DFT results

Task: estimate the r²SCAN+U result for CaV2O10P2 in Fdd2, No. 43.
Answer: MFP above which phonons contribute half of κ_L at 600 K from the Boltzmann transport equation with r²SCAN+U 9.5 nm and four-phonon scattering fraction for heat-carrying modes at 600 K from the Boltzmann transport equation with r2SCAN+U 24.9 %